{"compound": "AgZnGaS3", "space_group": "Cm", "system": "Ag-site vacancy", "method": "DFT-HSE06", "remark": "further charges may be stable", "E(-/+) - E_VBM [eV]": 0.10, "E_CBM - E(-/+) [eV]": 1.83}